Computed values

formula	space group	functional	interband contribution to ε$_{2}$ at 3 eV	interband contribution to ε$_{2}$ at 5 eV
hexagonal Hf$_{3}$Cu$_{4}$Sn$_{2}$	P$\bar{6}$2m, no. 189	r2SCAN	14	10